{"formula": "V3Mo2B6", "sg": "No. 65", "xc": "DFT-r2SCAN", "electric field gradient (EFG) Vzz at molybdenum nuclei [×10²¹ V/m²]": 2.55, "Mo-site field-gradient asymmetry parameter": 0.12, "absolute value of eQV_zz/h at the molybdenum nucleus [MHz]": 1.36, "highest pure quadrupole resonance frequency of molybdenum [MHz]": 0.406}
{"formula": "Lu2CH2", "sg": "No. 164", "xc": "DFT-r2SCAN", "electric field gradient (EFG) Vzz at hydrogen nuclei [×10²¹ V/m²]": 0.08, "H-site field-gradient asymmetry parameter": 0.00, "absolute value of eQV_zz/h at the hydrogen nucleus [MHz]": 0.0057, "highest pure quadrupole resonance frequency of hydrogen [MHz]": 0.0043}
{"formula": "CsRbAlF6", "sg": "No. 156", "xc": "DFT-r2SCAN", "electric field gradient (EFG) Vzz at cesium nuclei [×10²¹ V/m²]": 2.49, "Cs-site field-gradient asymmetry parameter": 0.00, "absolute value of eQV_zz/h at the cesium nucleus [MHz]": 0.207, "highest pure quadrupole resonance frequency of cesium [MHz]": 0.044, "electric field gradient (EFG) Vzz at rubidium nuclei [×10²¹ V/m²]": 1.41, "Rb-site field-gradient asymmetry parameter": 0.00}
{"formula": "CaAgScTe3", "sg": "C2/m", "xc": "r2SCAN+rVV10", "electric field gradient (EFG) Vzz at silver nuclei [×10²¹ V/m²]": -2.95, "Ag-site field-gradient asymmetry parameter": 0.63, "electric field gradient (EFG) Vzz at calcium nuclei [×10²¹ V/m²]": 1.19, "Ca-site field-gradient asymmetry parameter": 0.54, "absolute value of eQV_zz/h at the calcium nucleus [MHz]": 1.17, "highest pure quadrupole resonance frequency of calcium [MHz]": 0.244}
{"formula": "ZnFeGeO4", "sg": "No. 91", "xc": "r2SCAN+U", "electric field gradient (EFG) Vzz at zinc nuclei [×10²¹ V/m²]": 2.55, "Zn-site field-gradient asymmetry parameter": 0.71, "absolute value of eQV_zz/h at the zinc nucleus [MHz]": 7.53, "highest pure quadrupole resonance frequency of zinc [MHz]": 2.09, "electric field gradient (EFG) Vzz at iron nuclei [×10²¹ V/m²]": 19.2, "Fe-site field-gradient asymmetry parameter": 0.07}
{"formula": "KCoOsP2", "sg": "I-4m2", "xc": "DFT-r2SCAN", "electric field gradient (EFG) Vzz at potassium nuclei [×10²¹ V/m²]": -1.39, "K-site field-gradient asymmetry parameter": 0.00, "absolute value of eQV_zz/h at the potassium nucleus [MHz]": 2.03, "highest pure quadrupole resonance frequency of potassium [MHz]": 1.02, "Co-site field-gradient asymmetry parameter": 0.00}
{"formula": "BaAg2GaF8", "sg": "No. 2", "xc": "DFT-r2SCAN", "electric field gradient (EFG) Vzz at silver nuclei [×10²¹ V/m²]": 5.55, "Ag-site field-gradient asymmetry parameter": 0.96, "electric field gradient (EFG) Vzz at barium nuclei [×10²¹ V/m²]": -18.5, "Ba-site field-gradient asymmetry parameter": 0.92, "absolute value of eQV_zz/h at the barium nucleus [MHz]": 105, "highest pure quadrupole resonance frequency of barium [MHz]": 59.7}
{"formula": "Sc4RuZn3", "sg": "No. 123", "xc": "DFT-r2SCAN", "electric field gradient (EFG) Vzz at ruthenium nuclei [×10²¹ V/m²]": 5.39, "Ru-site field-gradient asymmetry parameter": 0.00, "absolute value of eQV_zz/h at the ruthenium nucleus [MHz]": 60.0, "highest pure quadrupole resonance frequency of ruthenium [MHz]": 18.0}
{"formula": "C4H8Br4STe", "sg": "No. 2", "xc": "r2SCAN+rVV10", "electric field gradient (EFG) Vzz at tellurium nuclei [×10²¹ V/m²]": 7.65, "Te-site field-gradient asymmetry parameter": 0.84, "electric field gradient (EFG) Vzz at sulfur nuclei [×10²¹ V/m²]": -15.1, "S-site field-gradient asymmetry parameter": 0.90, "absolute value of eQV_zz/h at the sulfur nucleus [MHz]": 25.3, "highest pure quadrupole resonance frequency of sulfur [MHz]": 14.3}
{"formula": "Cr2Pt9Sb", "sg": "No. 123", "xc": "DFT-r2SCAN", "electric field gradient (EFG) Vzz at antimony nuclei [×10²¹ V/m²]": 3.62, "Sb-site field-gradient asymmetry parameter": 0.00}
{"formula": "C22H36CdN6O10S4", "sg": "No. 2", "xc": "r2SCAN+rVV10", "electric field gradient (EFG) Vzz at cadmium nuclei [×10²¹ V/m²]": 4.45, "Cd-site field-gradient asymmetry parameter": 0.09}
{"formula": "SrZnGe", "sg": "No. 194", "xc": "DFT-r2SCAN", "electric field gradient (EFG) Vzz at zinc nuclei [×10²¹ V/m²]": 10.1, "Zn-site field-gradient asymmetry parameter": 0.00, "absolute value of eQV_zz/h at the zinc nucleus [MHz]": 29.9, "highest pure quadrupole resonance frequency of zinc [MHz]": 8.97, "electric field gradient (EFG) Vzz at germanium nuclei [×10²¹ V/m²]": -1.35, "Ge-site field-gradient asymmetry parameter": 0.00}
{"formula": "Li4Cr3VO8", "sg": "No. 10", "xc": "r2SCAN+U", "electric field gradient (EFG) Vzz at vanadium nuclei [×10²¹ V/m²]": 7.85, "V-site field-gradient asymmetry parameter": 0.61, "absolute value of eQV_zz/h at the vanadium nucleus [MHz]": 9.87, "highest pure quadrupole resonance frequency of vanadium [MHz]": 2.03}
{"formula": "SrIrIn6", "sg": "No. 123", "xc": "DFT-r2SCAN", "electric field gradient (EFG) Vzz at strontium nuclei [×10²¹ V/m²]": 4.41, "Sr-site field-gradient asymmetry parameter": 0.00, "absolute value of eQV_zz/h at the strontium nucleus [MHz]": 32.5, "highest pure quadrupole resonance frequency of strontium [MHz]": 5.42}
{"formula": "In3PO4", "sg": "No. 173", "xc": "DFT-r2SCAN", "electric field gradient (EFG) Vzz at indium nuclei [×10²¹ V/m²]": -10.1, "In-site field-gradient asymmetry parameter": 0.22, "absolute value of eQV_zz/h at the indium nucleus [MHz]": 189, "highest pure quadrupole resonance frequency of indium [MHz]": 31.3, "electric field gradient (EFG) Vzz at phosphorus nuclei [×10²¹ V/m²]": -0.048, "P-site field-gradient asymmetry parameter": 0.00}
{"formula": "RbOsIrP2", "sg": "I-4m2", "xc": "DFT-r2SCAN", "electric field gradient (EFG) Vzz at rubidium nuclei [×10²¹ V/m²]": -4.02, "Rb-site field-gradient asymmetry parameter": 0.00, "absolute value of eQV_zz/h at the rubidium nucleus [MHz]": 13.0, "highest pure quadrupole resonance frequency of rubidium [MHz]": 6.49, "electric field gradient (EFG) Vzz at phosphorus nuclei [×10²¹ V/m²]": -4.12, "P-site field-gradient asymmetry parameter": 0.76}
{"formula": "Ca8Al", "sg": "No. 139", "xc": "DFT-r2SCAN", "electric field gradient (EFG) Vzz at aluminum nuclei [×10²¹ V/m²]": -1.30, "Al-site field-gradient asymmetry parameter": 0.00, "absolute value of eQV_zz/h at the aluminum nucleus [MHz]": 4.62, "highest pure quadrupole resonance frequency of aluminum [MHz]": 1.38}
{"formula": "Sc2Co3Ru", "sg": "No. 194", "xc": "DFT-r2SCAN", "electric field gradient (EFG) Vzz at scandium nuclei [×10²¹ V/m²]": 0.63, "Sc-site field-gradient asymmetry parameter": 0.00, "absolute value of eQV_zz/h at the scandium nucleus [MHz]": 3.35, "highest pure quadrupole resonance frequency of scandium [MHz]": 0.719, "electric field gradient (EFG) Vzz at cobalt nuclei [×10²¹ V/m²]": 2.18, "Co-site field-gradient asymmetry parameter": 0.68}
{"formula": "Sc3CoGa3Si2", "sg": "No. 189", "xc": "DFT-r2SCAN", "electric field gradient (EFG) Vzz at silicon nuclei [×10²¹ V/m²]": -3.21, "Si-site field-gradient asymmetry parameter": 0.00}
{"formula": "SrYAuTeSe2", "sg": "No. 63", "xc": "r2SCAN+rVV10", "electric field gradient (EFG) Vzz at tellurium nuclei [×10²¹ V/m²]": -19.0, "Te-site field-gradient asymmetry parameter": 0.34, "electric field gradient (EFG) Vzz at selenium nuclei [×10²¹ V/m²]": 19.3, "Se-site field-gradient asymmetry parameter": 0.16}
{"formula": "KCaHgCl5", "sg": "No. 15", "xc": "r2SCAN+rVV10", "electric field gradient (EFG) Vzz at potassium nuclei [×10²¹ V/m²]": 1.84, "K-site field-gradient asymmetry parameter": 0.22, "absolute value of eQV_zz/h at the potassium nucleus [MHz]": 2.68, "highest pure quadrupole resonance frequency of potassium [MHz]": 1.35, "electric field gradient (EFG) Vzz at calcium nuclei [×10²¹ V/m²]": -2.37, "Ca-site field-gradient asymmetry parameter": 0.14}
{"formula": "BiSbS3", "sg": "No. 62", "xc": "r2SCAN+rVV10", "electric field gradient (EFG) Vzz at bismuth nuclei [×10²¹ V/m²]": 8.27, "Bi-site field-gradient asymmetry parameter": 0.47, "absolute value of eQV_zz/h at the bismuth nucleus [MHz]": 84.3, "highest pure quadrupole resonance frequency of bismuth [MHz]": 13.8, "electric field gradient (EFG) Vzz at antimony nuclei [×10²¹ V/m²]": -18.1, "Sb-site field-gradient asymmetry parameter": 0.13}
{"formula": "Y12Co5Al", "sg": "No. 71", "xc": "DFT-r2SCAN", "electric field gradient (EFG) Vzz at aluminum nuclei [×10²¹ V/m²]": 0.97, "Al-site field-gradient asymmetry parameter": 0.82, "absolute value of eQV_zz/h at the aluminum nucleus [MHz]": 3.45, "highest pure quadrupole resonance frequency of aluminum [MHz]": 0.939}
{"formula": "LaNi5P2", "sg": "No. 71", "xc": "DFT-r2SCAN", "electric field gradient (EFG) Vzz at lanthanum nuclei [×10²¹ V/m²]": 4.28, "La-site field-gradient asymmetry parameter": 0.22, "absolute value of eQV_zz/h at the lanthanum nucleus [MHz]": 21.3, "highest pure quadrupole resonance frequency of lanthanum [MHz]": 4.54, "electric field gradient (EFG) Vzz at phosphorus nuclei [×10²¹ V/m²]": -2.43, "P-site field-gradient asymmetry parameter": 0.76}
{"formula": "InPS4", "sg": "No. 82", "xc": "DFT-r2SCAN", "electric field gradient (EFG) Vzz at sulfur nuclei [×10²¹ V/m²]": 17.1, "S-site field-gradient asymmetry parameter": 0.91, "absolute value of eQV_zz/h at the sulfur nucleus [MHz]": 28.7, "highest pure quadrupole resonance frequency of sulfur [MHz]": 16.2}
{"formula": "Th2PbC", "sg": "No. 166", "xc": "DFT-r2SCAN", "electric field gradient (EFG) Vzz at thorium nuclei [×10²¹ V/m²]": 4.70, "Th-site field-gradient asymmetry parameter": 0.00, "absolute value of eQV_zz/h at the thorium nucleus [MHz]": 354, "highest pure quadrupole resonance frequency of thorium [MHz]": 106, "electric field gradient (EFG) Vzz at lead nuclei [×10²¹ V/m²]": -81.6, "Pb-site field-gradient asymmetry parameter": 0.00}
{"formula": "Ba3In2Ga2Ge4", "sg": "No. 164", "xc": "DFT-r2SCAN", "electric field gradient (EFG) Vzz at indium nuclei [×10²¹ V/m²]": 6.12, "In-site field-gradient asymmetry parameter": 0.00, "absolute value of eQV_zz/h at the indium nucleus [MHz]": 114, "highest pure quadrupole resonance frequency of indium [MHz]": 19.0, "electric field gradient (EFG) Vzz at gallium nuclei [×10²¹ V/m²]": -0.93, "Ga-site field-gradient asymmetry parameter": 0.00}
{"formula": "Fe4Rh2Pd3", "sg": "P-3m1", "xc": "DFT-r2SCAN", "electric field gradient (EFG) Vzz at rhodium nuclei [×10²¹ V/m²]": -2.20, "Rh-site field-gradient asymmetry parameter": 0.02}
{"formula": "ScZr2Ru5B2", "sg": "No. 127", "xc": "DFT-r2SCAN", "electric field gradient (EFG) Vzz at scandium nuclei [×10²¹ V/m²]": -1.20, "Sc-site field-gradient asymmetry parameter": 0.00, "absolute value of eQV_zz/h at the scandium nucleus [MHz]": 6.39, "highest pure quadrupole resonance frequency of scandium [MHz]": 1.37, "electric field gradient (EFG) Vzz at zirconium nuclei [×10²¹ V/m²]": 5.34, "Zr-site field-gradient asymmetry parameter": 0.21}
{"formula": "ThSe2Cl2", "sg": "No. 12", "xc": "r2SCAN+rVV10", "electric field gradient (EFG) Vzz at thorium nuclei [×10²¹ V/m²]": -8.70, "Th-site field-gradient asymmetry parameter": 0.10, "absolute value of eQV_zz/h at the thorium nucleus [MHz]": 654, "highest pure quadrupole resonance frequency of thorium [MHz]": 196, "electric field gradient (EFG) Vzz at chlorine nuclei [×10²¹ V/m²]": 4.06, "Cl-site field-gradient asymmetry parameter": 1}
{"formula": "Ta4VFe3", "sg": "No. 47", "xc": "DFT-r2SCAN", "electric field gradient (EFG) Vzz at vanadium nuclei [×10²¹ V/m²]": -2.52, "V-site field-gradient asymmetry parameter": 0.21, "absolute value of eQV_zz/h at the vanadium nucleus [MHz]": 3.17, "highest pure quadrupole resonance frequency of vanadium [MHz]": 0.677}
{"formula": "CsSrInBr6", "sg": "No. 149", "xc": "r2SCAN+rVV10", "electric field gradient (EFG) Vzz at cesium nuclei [×10²¹ V/m²]": -3.10, "Cs-site field-gradient asymmetry parameter": 0.00, "absolute value of eQV_zz/h at the cesium nucleus [MHz]": 0.257, "highest pure quadrupole resonance frequency of cesium [MHz]": 0.055, "electric field gradient (EFG) Vzz at strontium nuclei [×10²¹ V/m²]": 2.34, "Sr-site field-gradient asymmetry parameter": 0.00}